Within r2SCAN+rVV10 shifted to the HSE06 gap, Y2TbK3S6 (C2/m) (remark: 4f levels left out) is found to have an optical absorption edge at 1 μm⁻¹ (direct transitions only) of 3.96 eV, a calculated offset of the absorption onset above the band gap of 0.70 eV, an optical absorption edge at 10 μm⁻¹ (direct transitions only) of 4.03 eV, a direct-transition absorption coefficient α(589 nm) of 0.00 per μm and a photovoltaic efficiency limit of a 0.5 μm film from direct optical transitions of 0.0 %.
C17H15N5O2 (P1) was studied in r2SCAN+rVV10 shifted to the HSE06 gap, where its optical absorption edge at 1 μm⁻¹ (direct transitions only) equals 2.89 eV, its calculated offset of the absorption onset above the band gap equals 0.06 eV, its optical absorption edge at 10 μm⁻¹ (direct transitions only) equals 3.18 eV, its direct-transition absorption coefficient α(589 nm) equals 0.00 per μm and its photovoltaic efficiency limit of a 0.5 μm film from direct optical transitions equals 4.1 %.
YBaBO4 (P21/m) was studied in r2SCAN shifted to the HSE06 gap, where its optical absorption edge at 1 μm⁻¹ (direct transitions only) equals 6.37 eV, its calculated offset of the absorption onset above the band gap equals 0.16 eV, its optical absorption edge at 10 μm⁻¹ (direct transitions only) equals 6.79 eV, its direct-transition absorption coefficient α(589 nm) equals 0.00 per μm and its photovoltaic efficiency limit of a 0.5 μm film from direct optical transitions equals 0.0 %.
Within r2SCAN shifted to the HSE06 gap, α-AlLi3H6 is found to have an optical absorption edge at 1 μm⁻¹ (direct transitions only) of 4.99 eV, a calculated offset of the absorption onset above the band gap of 0.29 eV, an optical absorption edge at 10 μm⁻¹ (direct transitions only) of 5.34 eV, a direct-transition absorption coefficient α(589 nm) of 0.00 per μm and a photovoltaic efficiency limit of a 0.5 μm film from direct optical transitions of 0.0 %.
SnCa2O4 (Cmce) was studied in r2SCAN shifted to the HSE06 gap, where its optical absorption edge at 1 μm⁻¹ (direct transitions only) equals 4.86 eV, its calculated offset of the absorption onset above the band gap equals 0.09 eV, its optical absorption edge at 10 μm⁻¹ (direct transitions only) equals 5.71 eV, its direct-transition absorption coefficient α(589 nm) equals 0.00 per μm and its photovoltaic efficiency limit of a 0.5 μm film from direct optical transitions equals 0.0 %.
BaBiO(AsO4) (P-1) was studied in r2SCAN shifted to the HSE06 gap+SOC, where its optical absorption edge at 1 μm⁻¹ (direct transitions only) equals 4.52 eV, its calculated offset of the absorption onset above the band gap equals 0.09 eV, its optical absorption edge at 10 μm⁻¹ (direct transitions only) equals 4.82 eV, its direct-transition absorption coefficient α(589 nm) equals 0.00 per μm and its photovoltaic efficiency limit of a 0.5 μm film from direct optical transitions equals 0.0 %.
Within r2SCAN shifted to the HSE06 gap, RbLaGe(CN2)4 (I-4) is found to have an optical absorption edge at 1 μm⁻¹ (direct transitions only) of 5.47 eV, a calculated offset of the absorption onset above the band gap of 0.44 eV, an optical absorption edge at 10 μm⁻¹ (direct transitions only) of 5.62 eV, a direct-transition absorption coefficient α(589 nm) of 0.00 per μm and a photovoltaic efficiency limit of a 0.5 μm film from direct optical transitions of 0.0 %.
Within r2SCAN+rVV10 shifted to the HSE06 gap, C12H16Br2N4NiO4 (P21/c) is found to have an optical absorption edge at 1 μm⁻¹ (direct transitions only) of 4.54 eV, a calculated offset of the absorption onset above the band gap of 0.60 eV, an optical absorption edge at 10 μm⁻¹ (direct transitions only) of 5.10 eV, a direct-transition absorption coefficient α(589 nm) of 0.00 per μm and a photovoltaic efficiency limit of a 0.5 μm film from direct optical transitions of 0.0 %.